Formula  Symmetry  Method  Result
TaZrSc₂N₅  Cm, #8  r2SCAN  cell volume V 223.9 Å³; number of atoms in the cell 18
Mg₄W₃O₁₄  C2/c, #15  r²SCAN+U  cell volume V 939.1 Å³; number of atoms in the cell 84; volume per atom 11.18 Å³
BiAuBa  P6₃/mmc, #194  r²SCAN+rVV10  volume of the conventional unit cell 193.4 Å³; number of atoms in the cell 6; volume per atom 32.24 Å³
Cr₂SbO₆  P4₂/mnm, #136  r2SCAN  cell volume 185.0 Å³; number of atoms in the cell 18
K₂CsBr₃  Immm, #71  r2SCAN  unit cell volume 487.0 Å³; number of formula units Z 2; volume per atom 40.58 Å³
Nb₅Hf₂  R3̄m, #166  r2SCAN  cell volume V (hexagonal axes) 400.3 Å³; number of formula units Z 3
Sc4GaS3  P63/mmc  r2SCAN  unit cell volume 297.0 Å³; number of formula units Z 2; volume per atom 18.56 Å³
Sb3Ga2N4As  R3m  HSE06  volume of the conventional unit cell (hexagonal axes, 30 atoms) 589.9 Å³
Ag₃Li  P6₃/mmc, #194  PBEsol  unit-cell volume (8 atoms) 128.4 Å³
CrTa₈  I4/mmm, #139  PBEsol  cell volume (Z = 2) 305.6 Å³
Bi₃TeSe₂F₃  Cm, #8  r²SCAN+rVV10  unit-cell volume (18 atoms) 444.2 Å³
Al₄AuMg  C2/m, #12  EAM (force field)  unit cell volume (Z = 2) 209.7 Å³
Ti2Mo2Rh  I4/mmm  PBEsol  volume of the unit cell (Z = 2) 149.5 Å³; volume per atom 14.95 Å³
AgFe₂LiO₆  R32, #155  PET-OMat-S (machine-learned potential)  unit-cell volume (hexagonal axes) 314.9 Å³; number of formula units Z 3
rock-salt CsI  -  r2SCAN  volume of the conventional unit cell (Z = 4) 472.9 Å³
PtRhCr₄  F4̄3m, #216  TM  unit cell volume 292.7 Å³; number of formula units Z 4